According to GGA-PBEsol, RbTl₃Ta₂S₂Br₁₀ (Pmm2) has a unit cell volume of 533.5 Å³ and a number of formula units Z of 1.
According to GGA-PBEsol, RbSrBi (Imm2) has a unit-cell volume (Z = 4) of 507.3 Å³ and a volume per atom of 42.28 Å³.
At the r²SCAN level, CdGa₂HfO₆ (P-3m1) shows a cell volume V (10 atoms) of 117.5 Å³ and a volume per atom of 11.75 Å³.
According to GGA-PBE, ammonium chloride (NH₄Cl) (F-43m) has a unit cell volume (24 atoms) of 404.6 Å³ and a volume per atom of 16.86 Å³.
At the PET-OMat-S (machine-learned potential) level, HgCd₅Se₂Te₄ (P3m1) shows a unit cell volume of 411.8 Å³ and a number of atoms in the cell of 12.
At the GGA-PBEsol level, LuAgP₂ (P4/nmm) shows a unit cell volume of 137.9 Å³, a number of atoms in the cell of 8 and a volume per atom of 17.24 Å³.
According to SCAN, MgPb₂SnSeS₃ (Pm) has a unit cell volume (Z = 1) of 196.0 Å³ and a volume per atom of 24.51 Å³.
At the r²SCAN level, SrMgIn₆ (Fm-3m) shows a volume of the unit cell (32 atoms) of 840.0 Å³.